Simulation summary

Calculations on rhombohedral GeSb2S4 in R-3m with r2SCAN+rVV10 yield a unit-cell volume (hexagonal axes) of 482.3 Å³, a number of atoms in the cell of 21 and a volume per atom of 22.97 Å³.
Calculations on monoclinic In2Ga3P4Sb in Cm with DFT (PBEsol) yield a cell volume (20 atoms) of 474.3 Å³ and a volume per atom of 23.71 Å³.
With r2SCAN+rVV10, we obtain for Rb3MnSc3S8 in R-3m a unit cell volume (hexagonal axes, Z = 3) of 1104 Å³.
With PBE+U, we obtain for monoclinic FePS3 (iron phosphorus trisulfide) in C2/m a unit-cell volume (Z = 4) of 469.4 Å³ and a volume per atom of 23.47 Å³.
With PBE0, we obtain for orthorhombic LaYSc2O6 in Pmc2_1 a unit cell volume (Z = 2) of 254.6 Å³.
Calculations on hexagonal Hf3Zr in P-6m2 with r2SCAN-L yield a cell volume of 90.52 Å³ and a number of formula units Z of 1.
With HSE06 hybrid DFT, we obtain for tetragonal YCo2SiP in I4mm a volume of the conventional unit cell of 141.0 Å³ and a number of atoms in the cell of 10.
Calculations on cubic AgCu2In in F-43m with WC yield a conventional cell volume (16 atoms) of 245.3 Å³.
Calculations on tetragonal In3Te in P4/mmm with r2SCAN+rVV10 yield a volume of the conventional unit cell of 111.9 Å³ and a number of formula units Z of 1.
With r2SCAN+rVV10, we obtain for cubic Cs2HgInBr6 in Fm-3m a unit cell volume (40 atoms) of 1392 Å³ and a volume per atom of 34.80 Å³.
Calculations on cubic Li3YIn4 in Im-3m with r2SCAN+rVV10 yield a cell volume V of 352.2 Å³ and a number of formula units Z of 2.
With PBEsol+D3(BJ), we obtain for tetragonal CsKRb2Ca4As4 in I4mm a cell volume of 769.3 Å³ and a number of atoms in the cell of 24.
With r2SCAN+U+rVV10, we obtain for C2H18CoN2O12S2 in P-1 a unit-cell volume of 306.4 Å³ and a number of formula units Z of 1.
With r2SCAN+rVV10, we obtain for orthorhombic Na2Ca3Cl8 in Pmmm a conventional cell volume (Z = 1) of 347.0 Å³.
Calculations on RbNaRuF6 in P312 with r2SCAN meta-GGA yield a cell volume V (Z = 1) of 164.4 Å³.
Calculations on NaLiNb2O6 in R3 with PET-MAD-S 1.6 (machine-learned potential) yield a unit-cell volume (hexagonal axes) of 341.9 Å³ and a number of formula units Z of 3.